Computed values

compound & theory & remark & result \\
\hline
HfZrO$_{4}$(001) (P2$_{1}$) [ferroelectric hafnia (100)] on BiVO$_{4}$(010) (C2/c) & r2SCAN+rVV10 & - & work per unit area to separate the interface into two free surfaces 2.32 J/m2; smallest cross-interface atomic separation 2.22 angstrom; interface dipole (ID) -0.10 eV \\
AlGaN$_{2}$(010) (Pmc2$_{1}$) [wurtzite (10-10)] on Rb$_{2}$PtS$_{2}$(011) (Immm) & r2SCAN+rVV10 & - & work per unit area to separate the interface into two free surfaces 0.56 J/m2; smallest cross-interface atomic separation 2.49 angstrom; interface dipole (ID) 1.91 eV \\
Pt(111) (Fm-3m) on Nb$_{3}$Ge(110) (Pm-3n), coincidence cell 2 & r2SCAN+rVV10 & - & work per unit area to separate the interface into two free surfaces 6.17 J/m2; smallest cross-interface atomic separation 2.55 angstrom; contact potential difference Φ(film) − Φ(substrate) 2.09 eV \\
Fm-3m PbS(100) on I-42m Cu2CdGeSe4(001) & r2SCAN+rVV10 & - & work per unit area to separate the interface into two free surfaces 0.57 J/m2; smallest cross-interface atomic separation 2.29 angstrom; interface dipole (ID) -0.93 eV \\
MoO$_{2}$(101) (P4$_{2}$/mnm) on YSi$_{2}$(10-11) (P6/mmm) & r2SCAN+rVV10 & - & work per unit area to separate the interface into two free surfaces 1.85 J/m2; smallest cross-interface atomic separation 1.71 angstrom \\
InAs(111)A (F-43m) on Al$_{2}$O$_{3}$(0001) (R-3c) & r2SCAN+rVV10 & - & work per unit area to separate the interface into two free surfaces 1.07 J/m2; smallest cross-interface atomic separation 2.43 angstrom; interface dipole (ID) 0.75 eV \\
TaN(10-10) (P-62m) on CaAl$_{4}$O$_{7}$(100) (C2/c) & r2SCAN+rVV10 & this method failed a lab check: work of separation & work per unit area to separate the interface into two free surfaces 1.74 J/m2 \\
AlSb(110) (F-43m) on Al$_{2}$O$_{3}$(100) (C2/m) & r2SCAN+rVV10 & - & work per unit area to separate the interface into two free surfaces 0.22 J/m2; smallest cross-interface atomic separation 3.37 angstrom; interface dipole (ID) -0.09 eV \\
Ag$_{3}$Sn(100) (Pmmn) on Au(111) (Fm-3m) & r2SCAN+rVV10 & - & work per unit area to separate the interface into two free surfaces 2.10 J/m2; smallest cross-interface atomic separation 2.90 angstrom; contact potential difference Φ(film) − Φ(substrate) -0.72 eV \\
La(111) on YOF(0001) (rhombohedral oxyfluoride structure) & r2SCAN+rVV10 & this method failed a lab check: a work of adhesion's change between two substrates & reversible work per unit area to separate the interface into two free surfaces 0.84 J/m2; work of adhesion (limited to the metal's work of cohesion) 0.84 J/m2; contact angle (CA) 91 ° \\
Cu$_{2}$MgSiS$_{4}$(010) (Pmn2$_{1}$) on SrV$_{2}$O$_{6}$(100) (Pnma) & r2SCAN+rVV10 & - & work per unit area to separate the interface into two free surfaces 0.335 J/m2; smallest cross-interface atomic separation 1.97 angstrom; interface dipole (ID) -1.09 eV \\
Ag(100) (Fm-3m) on KH(100) (Fm-3m), coincidence cell 2 & r2SCAN+rVV10 & this method failed a lab check: work of separation & work per unit area to separate the interface into two free surfaces 0.508 J/m2 \\
YAg(110) (Pm-3m) on TiPtGe(110) (F-43m) & r2SCAN+rVV10 & this method failed a lab check: work of separation & work per unit area to separate the interface into two free surfaces 2.84 J/m2 \\
CuAu(101) on NiGe(011) (MnP structure) & r2SCAN+rVV10 & - & reversible work per unit area to separate the interface into two free surfaces 2.14 J/m2; work of adhesion (limited to the metal's work of cohesion) 2.14 J/m2; interfacial distance 1.84 angstrom \\
Ba$_{3}$SnO(110) (Pm-3m) on MoS$_{2}$(0001) (P6$_{3}$/mmc) & r2SCAN+rVV10 & this method failed a lab check: work of separation & work per unit area to separate the interface into two free surfaces 0.680 J/m2 \\
MnPt(110) (P4/mmm) on TaSe$_{3}$(10-1) (P2$_{1}$/m) & r2SCAN+rVV10 & - & work per unit area to separate the interface into two free surfaces 0.92 J/m2; smallest cross-interface atomic separation 2.52 angstrom; contact potential difference Φ(film) − Φ(substrate) -0.68 eV \\
Pmmm KAuO2(010) on Fd-3m Ge(110) & r2SCAN+rVV10 & - & work per unit area to separate the interface into two free surfaces 0.280 J/m2; smallest cross-interface atomic separation 3.18 angstrom; interface dipole (ID) -1.82 eV \\
P63mc AlN(10-10) on I4/mmm Ca2ZnN2(001), fit 3 & r2SCAN+rVV10 & - & work per unit area to separate the interface into two free surfaces 1.32 J/m2; smallest cross-interface atomic separation 2.02 angstrom; interface dipole (ID) 3.04 eV \\
Ru$_{7}$B$_{3}$(10-10) (P6$_{3}$mc) on MgF$_{2}$(100) (P4$_{2}$/mnm) & r2SCAN+rVV10 & this method failed a lab check: work of separation & work per unit area to separate the interface into two free surfaces 0.692 J/m2 \\
I4/mmm Ba2HfS4(001) on Fm-3m SrS(100) & r2SCAN+rVV10 & - & work per unit area to separate the interface into two free surfaces 0.409 J/m2; smallest cross-interface atomic separation 3.07 angstrom; interface dipole (ID) -0.323 eV \\
YSi(111) (Cmcm) on Ti(10-11) (P6$_{3}$/mmc) & r2SCAN+rVV10 & - & work per unit area to separate the interface into two free surfaces 3.21 J/m2; smallest cross-interface atomic separation 2.67 angstrom; contact potential difference Φ(film) − Φ(substrate) -0.402 eV \\
MgSc$_{2}$S$_{4}$(100) (Fd-3m) on MgIn$_{2}$S$_{4}$(100) (Fd-3m) & r2SCAN+rVV10 & - & work per unit area to separate the interface into two free surfaces 2.25 J/m2; smallest cross-interface atomic separation 2.44 angstrom; interface dipole (ID) 0.304 eV \\
GaSb(110) (F-43m) on Sc$_{2}$Se$_{3}$(001) (Fddd) & r2SCAN+rVV10 & - & work per unit area to separate the interface into two free surfaces 0.300 J/m2; smallest cross-interface atomic separation 2.58 angstrom; interface dipole (ID) 0.185 eV \\
I41/amd YSi2(001) on Fm-3m LiI(100) & r2SCAN+rVV10 & this method failed a lab check: work of separation & work per unit area to separate the interface into two free surfaces 0.24 J/m2 \\